Simulation summary

At the r2SCAN meta-GGA level, NbNiB2 (Pnma) shows an isochoric heat capacity CV at T = 50 K of 5.6 J/(mol K), an isochoric heat capacity CV at T = 100 K of 25.2 J/(mol K), an isochoric heat capacity CV at T = 200 K of 54.4 J/(mol K), an isochoric heat capacity CV at T = 298 K of 72.0 J/(mol K), an isochoric heat capacity CV at T = 600 K of 90.8 J/(mol K) and an isochoric heat capacity CV at T = 1000 K of 96.4 J/(mol K).